Formula  Symmetry  Case  Method  Remark  Result
BaAgSF  No. 129  -  r2SCAN  -  elastic stiffness constant C11 105 GPa; elastic stiffness constant C12 31.9 GPa; elastic stiffness constant C13 44.8 GPa; elastic stiffness constant C33 73.4 GPa; elastic stiffness constant C44 32.1 GPa; elastic stiffness constant C66 21.0 GPa
(10-11) PrNi5 surface  No. 191  top layer half a plane of Ni, then Ni and PrNi2  r2SCAN  -  outward relaxation of surface Ni atoms relative to the slab center -0.15 angstrom
RbK3As2O5  No. 8  -  r²SCAN shifted to the HSE06 gap  -  refractive index extrapolated to infinite wavelength 1.71; high-frequency dielectric constant ε_∞ 2.92; RI at 589 nm 1.74; birefringence in the long-wavelength limit 0.078; birefringence at 589 nm 0.094; Abbe number 27
Cs2CoRhS4  No. 44  -  PET-OMat-S (machine-learned potential)  doubtful: it relaxed to a cell whose proportions differ from the given one's by over 8%  v_t (polycrystal) 1.422 km/s; Debye temperature Θ_D from the average sound velocity 154.0 K
a-ZrO2 covered by Au3Pt  -  -  r²SCAN with HSE06 band edges  a learned potential made the glass; doubtful  p-type SBH 2.843 eV
(10-10) Bi3ScO6 surface  No. 148  top layer Bi, then Bi, O (out of 3 O), O, 2 O (out of 3 O) and BiO, from the bulk band edges  r2SCAN  -  E_vac − E_VBM 4.90 eV
B3As2Sb  No. 156  under biaxial strain of -2.25% in the (10-10) plane, other dimensions fixed  PBEsol  -  strain energy 17.12 meV atom⁻¹; ⟨σ_∥⟩ (tension positive) -8.330 GPa
Ta3Co4Si4  Immm  -  r2SCAN  -  atomic volume 12.8 Å³ per atom
PtSn  No. 62  -  r2SCAN  -  optical absorption per unit volume of a small spherical particle in water between 400 and 700 nm 13 μm²/μm³; optical absorption per unit volume of a small spherical particle in water between 700 and 1350 nm 4.9 μm²/μm³
Hf2Ga on top of GaN(10-10)  -  -  r²SCAN with HSE06 band edges  this method failed its lab check  n-type SBH 0.53 eV; p-type SBH 2.62 eV
Rb2WO4  No. 12  point defect H_i  r²SCAN with HSE06 band edges  -  zero-phonon line (ZPL) for hole capture at q = -1 3.72 eV; lattice relaxation energy for hole capture by the -1 charge state 1.71 eV; peak photon energy emitted if hole capture by the -1 charge state is radiative 2.01 eV; emission linewidth at 300 K for hole capture by the -1 charge state 0.74 eV
Ba6N2Te3  No. 167  for T = 300 K  r²SCAN+rVV10  -  phonon frequency at which cumulative κ_lat reaches 50% of the total 30 cm^-1; phonon frequency at which cumulative κ_lat reaches 90% of the total 238 cm^-1